Simulation summary

Q: What does r2SCAN give for La$_{3}$MnGaSe$_{7}$ (#173)?
A: The slowest spin-wave velocity v$_{sw}$ is 1.2 km/s.